crystal	symmetry	theory	plasma frequency ωp [eV]	rms band velocity at the Fermi level [×10⁵ m/s]	ρλ [×10⁻¹⁶ Ω m²]	ħω_p,min [eV]	largest principal plasma frequency [eV]	ρ × λ (best axis) [×10⁻¹⁶ Ω m²]
Rh6GeB3	P21/m	r2SCAN	2.29	1.91	20.4	1.87	2.92	13.2